First-principles data

At the r²SCAN+rVV10 level, orthorhombic Ru2IrO7 (Pnma, No. 62) shows a maximum atomic magnetic moment μ_max of 0.90 μB, a saturation magnetization of 0.00 T, a Fermi-level spin polarization magnitude of 0.00 % and a FM stabilisation energy against the most favourable competing order of -73 meV per magnetic atom.
At the r2SCAN level, orthorhombic Mn5Co6Al (Cmmm, No. 65) shows a maximum atomic magnetic moment μ_max of 2.97 μB, a saturation magnetization of 1.70 T, a Fermi-level spin polarization magnitude of 94 % and a FM stabilisation energy against the most favourable competing order of 34 meV per magnetic atom.
At the r2SCAN level, orthorhombic NbVN3 (Cmcm, No. 63) (remark: the magnetic order is undecided) shows a maximum atomic magnetic moment μ_max of 0.45 μB, a saturation magnetization of 0.00 T, a Fermi-level spin polarization magnitude of 0.00 % and a FM stabilisation energy against the most favourable competing order of -2 meV per magnetic atom.
At the r²SCAN+U level, triclinic ZnSc2CrO6 (P-1, No. 2) shows a maximum atomic magnetic moment μ_max of 1.71 μB, a saturation magnetization of 0.21 T and a FM stabilisation energy against the most favourable competing order of 3 meV per magnetic atom.
At the r2SCAN level, trigonal Tc2Fe3Al4 (P-3m1, No. 164) shows a maximum atomic magnetic moment μ_max of 2.75 μB, a saturation magnetization of 0.35 T, a Fermi-level spin polarization magnitude of 6 % and a FM stabilisation energy against the most favourable competing order of -36 meV per magnetic atom.
According to r2SCAN, La2AlCr2N5 (Cmmm) has a maximum atomic magnetic moment μ_max of 1.99 μB, a saturation magnetization of 0.00 T, a Fermi-level spin polarization magnitude of 0.00 % and a FM stabilisation energy against the most favourable competing order of -85 meV per magnetic atom.
At the r²SCAN+U+rVV10 level, monoclinic GeW2O7 (P21, No. 4) shows a maximum atomic magnetic moment μ_max of 0.89 μB and a saturation magnetization of 0.00 T.
According to r2SCAN, rhombohedral Mn6Co6Ga3Ge (R3m, No. 160) has a maximum atomic magnetic moment μ_max of 3.37 μB, a saturation magnetization of 0.79 T, a Fermi-level spin polarization magnitude of 79 % and a FM stabilisation energy against the most favourable competing order of -73.6 meV per magnetic atom.
According to r2SCAN, cubic TiMnOs2 (Fm-3m, No. 225) (remark: the magnetic order is undecided) has a maximum atomic magnetic moment μ_max of 3.34 μB, a saturation magnetization of 0.66 T, a Fermi-level spin polarization magnitude of 74 % and a FM stabilisation energy against the most favourable competing order of 1 meV per magnetic atom.
At the r2SCAN level, monoclinic Zr6Ga2C (P21/c, No. 14) (remark: the magnetic order is undecided) shows a maximum atomic magnetic moment μ_max of 0.08 μB, a saturation magnetization of 0.07 T and a Fermi-level spin polarization magnitude of 17 %.
At the r²SCAN+U+rVV10 level, orthorhombic LaFeSnO5 (Pbam, No. 55) shows a maximum atomic magnetic moment μ_max of 3.89 μB, a saturation magnetization of 0.00 T and a FM stabilisation energy against the most favourable competing order of -6 meV per magnetic atom.
At the r2SCAN level, cubic YNi7O12 (Im-3, No. 204) shows a maximum atomic magnetic moment μ_max of 0.92 μB, a saturation magnetization of 0.45 T, a Fermi-level spin polarization magnitude of 78 % and a FM stabilisation energy against the most favourable competing order of 7 meV per magnetic atom.